DFT results

CaHgF₄ in P4/mmm, tetragonal; r²SCAN; volume of the conventional unit cell (Z = 1): 83.79 Å³